r2SCAN+rVV10 with HSE06 band edges run on TeSe5 (C2), N on Se's site, site 4c at 0.11 0.61 0.34 finished: emission width at 300 K (electron capture at charge 0) = 0.34 eV
r2SCAN run on HfPd6Cu (P4/mmm) finished: resistivity times mean free path along worst axis = 13.3 ×10⁻¹⁶ Ω m²
r2SCAN run on beryllium silicon nitride (Pmc2_1) finished: density = 3.26 g/cm³, energy above competing phases = 6 meV/atom, cohesive energy = 5.90 eV/atom [measured: BeSiN2 (wurtzite, P63mc): density 3.24 g/cm³ (X-ray density)]
r2SCAN run on Sc4RhGa3 (Pmm2) finished: electrons per atom (filled shells, Ga 4p) = 2.5, band centre from the Fermi level (filled shells, Ga 4p) = -2.41 eV